Simulation summary

- Rb2Rh3Se4 (Fmmm): r2SCAN+rVV10 NN Rh–Se separation 2.44 angstrom, NN Rb–Se separation 3.56 angstrom
- Sc2CoNiGa4 (Amm2): r2SCAN NN Co–Ga separation 2.42 angstrom, NN Ni–Ga separation 2.42 angstrom, NN Sc–Co separation 2.63 angstrom, NN Sc–Ni separation 2.66 angstrom
- WMnIr6 (P-6m2): r2SCAN NN Mn–Ir separation 2.69 angstrom, smallest iridium–iridium separation d_min 2.70 angstrom, NN W–Ir separation 2.70 angstrom
- Sr(SH)I (P63mc): r2SCAN+rVV10 NN H–S separation 1.34 angstrom, NN Sr–S separation 2.94 angstrom, NN H–I separation 3.19 angstrom
- Ba2CeCdS5 (Cmc21): r2SCAN+rVV10 NN Cd–S separation 2.45 angstrom, NN Ce–S separation 2.65 angstrom, NN Ba–S separation 3.08 angstrom
- K2Sn3I8 (C2/m): r2SCAN+rVV10 NN Sn–I separation 3.08 angstrom, NN K–I separation 3.48 angstrom
- Zr6CuZn (Pm-3): r2SCAN smallest zirconium–zirconium separation d_min 2.71 angstrom, NN Zr–Cu separation 3.05 angstrom, NN Zr–Zn separation 3.06 angstrom
- La5YGa6 (Cmmm): r2SCAN NN Y–Ga separation 3.13 angstrom, NN La–Ga separation 3.20 angstrom
- SrHfTeO6 (P-31c): r2SCAN NN Te–O separation 1.93 angstrom, NN Hf–O separation 2.09 angstrom, NN Sr–O separation 2.56 angstrom
- CuS2Br (P21/c): r2SCAN+rVV10 smallest sulfur–sulfur separation d_min 1.95 angstrom, NN Cu–S separation 2.22 angstrom, NN Cu–Br separation 2.41 angstrom
- FrScPuSe5 (Cmcm): r2SCAN+rVV10 smallest selenium–selenium separation d_min 2.35 angstrom, NN Sc–Se separation 2.69 angstrom, NN Pu–Se separation 2.89 angstrom, NN Fr–Se separation 3.66 angstrom
- CmSI (R-3m): r2SCAN+rVV10 shortest Cm–S bond length 2.73 angstrom, shortest Cm–I bond length 3.30 angstrom
- BaGa2(P2O7)2 (P-1): r2SCAN NN P–O separation 1.49 angstrom, NN Ga–O separation 1.93 angstrom, NN Ba–O separation 2.75 angstrom
- TiRhPdGa (F-43m): r2SCAN NN Rh–Ga separation 2.66 angstrom, NN Ti–Pd separation 2.66 angstrom, NN Ti–Rh separation 2.66 angstrom
- LaYMn4Ge4 (P4/mmm): r2SCAN smallest germanium–germanium separation d_min 2.50 angstrom, NN Mn–Ge separation 2.51 angstrom, NN Y–Ge separation 3.19 angstrom, NN La–Ge separation 3.23 angstrom
- Mn3AlC (Pm-3m): r2SCAN NN Mn–C separation 1.98 angstrom, NN Mn–Al separation 2.80 angstrom